When cubic Ta3TiN4 (space group Pm-3m, #221) is calculated with r²SCAN, the net spin moment is 0.0 Bohr magnetons per atom.